First-principles data

| compound | space group | theory | result |
|---|---|---|---|
| tetragonal intermetallic FeNiGa2 | P4/mmm | DFT (r2SCAN) | volume of the unit cell (Z = 1) 49.80 Å³; volume per atom 12.45 Å³ |
| Mn7Co | Im-3m | DFT (r2SCAN) | conventional cell volume (Z = 2) 222.7 Å³ |
| orthorhombic intermetallic Au2Zn3 | Fdd2 | DFT (PBEsol) | unit cell volume 603.6 Å³; number of atoms in the cell 40 |
| monoclinic Ge8SSe7 | Pm | DFT (LDA) | cell volume 344.0 Å³; number of formula units Z 1 |
| Cd6STe5 | P-4m2 | DFT (PBEsol) | volume of the conventional unit cell (Z = 1) 391.1 Å³ |
| cubic intermetallic OsAl | Pm-3m | LAK | cell volume 27.24 Å³; number of atoms in the cell 2; volume per atom 13.62 Å³ |
| hexagonal Nb4SiGeC2 | P-6m2 | DFT (r2SCAN) | unit cell volume 113.2 Å³; number of formula units Z 1 |
| hexagonal IrRuGe (iridium ruthenium germanide) | P-62m | SevenNet-l3i5 (machine-learned potential) | cell volume V 133.4 Å³; number of formula units Z 3 |